When CaHf2MnSe6 (space group C2/m, monoclinic) is calculated with PET-OMat, harmonic, on a structure that the potential relaxed and DFT didn't, the ratio of the lowest phonon gap's upper edge to its lower (1 if there is no gap) by a learned potential is 1, the zero-point energy by a learned potential is 23.4 meV per atom and the vibrational entropy at 298 K by a learned potential is 408 J/(mol K).

We ran r2SCAN+rVV10 on yttrium hypocarbide electride (Y2C) (space group R-3m, rhombohedral) and found that its energy above hull is 0.0 meV/atom, its cohesive energy is 5.89 eV/atom, its states at Fermi level is 0.41 per eV per atom, its unenhanced Sommerfeld coefficient is 2.91 mJ/(mol K²) and its density is 4.58 g/cm³.

We ran r²SCAN on Cu3Ga4La2Zn (space group P-4m2, tetragonal) and found that its energy above hull is 13 meV/atom, its cohesive energy is 3.75 eV/atom, its states at Fermi level is 0.49 per eV per atom, its unenhanced Sommerfeld coefficient is 11.6 mJ/(mol K²) and its density is 7.26 g/cm³.

When PdRhSr6 (space group Amm2, orthorhombic) is calculated with r2SCAN+rVV10, the energy above hull is 17 meV/atom, the cohesive energy is 2.98 eV/atom, the states at Fermi level is 0.57 per eV per atom, the unenhanced Sommerfeld coefficient is 10.80 mJ/(mol K²) and the density is 4.06 g/cm³.

We ran r²SCAN on Mg3RuY (space group P2_1/m, monoclinic) and found that its energy above hull is 39 meV/atom, its cohesive energy is 3.24 eV/atom, its states at Fermi level is 0.59 per eV per atom, its unenhanced Sommerfeld coefficient is 6.90 mJ/(mol K²) and its density is 3.98 g/cm³.

We ran r²SCAN on PtRhSn (space group P6_3/mmc, hexagonal) and found that its energy above hull is 59 meV/atom, its cohesive energy is 5.17 eV/atom, its states at Fermi level is 0.33 per eV per atom, its unenhanced Sommerfeld coefficient is 2.37 mJ/(mol K²), its density is 14.14 g/cm³ and its formation energy with spin-orbit coupling is -0.345 eV/atom.

In experiments on B2S3 (phase not stated), the standard entropy is 22 cal/(mol K) (298 K). We ran r2SCAN+rVV10 on boron trisulfide (B2S3) (space group P2_1/c, monoclinic) and found that its vibrational entropy (50 K) is 14.5 J/(mol K), its vibrational entropy (100 K) is 37.0 J/(mol K), its vibrational entropy (200 K) is 75.0 J/(mol K), its vibrational entropy (298 K) is 106.0 J/(mol K), its vibrational entropy (600 K) is 176.0 J/(mol K) and its vibrational entropy (1000 K) is 234.5 J/(mol K).

When Cd13K (space group Fm-3c, cubic) is calculated with r²SCAN, the energy above hull is 0.0 meV/atom, the cohesive energy is 1.14 eV/atom, the states at Fermi level is 0.16 per eV per atom, the unenhanced Sommerfeld coefficient is 5.3 mJ/(mol K²) and the density is 7.51 g/cm³.

When CrInO4 (space group Cmcm, orthorhombic) is calculated with r2SCAN+U, the isochoric heat capacity (50 K) is 18.6 J/(mol K), the isochoric heat capacity (100 K) is 48.6 J/(mol K), the isochoric heat capacity (200 K) is 89.4 J/(mol K), the isochoric heat capacity (298 K) is 111.0 J/(mol K), the isochoric heat capacity (600 K) is 136.2 J/(mol K) and the isochoric heat capacity (1000 K) is 144.6 J/(mol K).

When As2Te2Se (space group R-3m) is calculated with r2SCAN+rVV10, the isochoric heat capacity (50 K) is 64.0 J/(mol K), the isochoric heat capacity (100 K) is 101.0 J/(mol K), the isochoric heat capacity (200 K) is 118.0 J/(mol K), the isochoric heat capacity (298 K) is 121.5 J/(mol K), the isochoric heat capacity (600 K) is 124.0 J/(mol K) and the isochoric heat capacity (1000 K) is 124.5 J/(mol K).

When As2La6S3Te (space group C2/m, monoclinic) is calculated with r2SCAN+rVV10, the energy above hull is 29 meV/atom, the cohesive energy is 5.76 eV/atom, the states at Fermi level is 0.41 per eV per atom, the unenhanced Sommerfeld coefficient is 11.6 mJ/(mol K²), the density is 5.97 g/cm³ and the formation energy with spin-orbit coupling is -2.155 eV/atom.

When GeRb3Se8U3 (space group R-3m, rhombohedral) is calculated with r2SCAN+rVV10, the energy above hull is 33 meV/atom, the cohesive energy is 4.48 eV/atom, the states at Fermi level is 0.27 per eV per atom, the unenhanced Sommerfeld coefficient is 9.4 mJ/(mol K²), the density is 5.73 g/cm³ and the formation energy with spin-orbit coupling is -1.397 eV/atom.

We ran r2SCAN+rVV10 on amorphous lanthanum scandium titanium zirconium oxide (La0.37Sc0.24Ti0.23Zr0.16O1.695) (remark: a learned potential made the glass) and found that its vibrational entropy at 300 K is 2.47 k_B per atom and its zero-point energy is 63.8 meV/atom.

When trinickel tetraselenide (Ni3Se4) (space group Fd-3m, cubic) is calculated with PBEsol+DMFT, the electronic heat capacity coefficient γ is 15.106 mJ/(mol K²).

When TmFeO3 (space group Pnma) is calculated with r2SCAN+U, the isochoric heat capacity (50 K) is 15.5 J/(mol K), the isochoric heat capacity (100 K) is 39.5 J/(mol K), the isochoric heat capacity (200 K) is 78.5 J/(mol K), the isochoric heat capacity (298 K) is 98.0 J/(mol K), the isochoric heat capacity (600 K) is 117.0 J/(mol K) and the isochoric heat capacity (1000 K) is 122.0 J/(mol K).

When amorphous Ti70Si15Ge9La6 oxide is calculated with r2SCAN+rVV10 (remark: a learned potential made the glass), the vibrational entropy at 300 K is 2.07 k_B per atom and the zero-point energy is 78.8 meV/atom.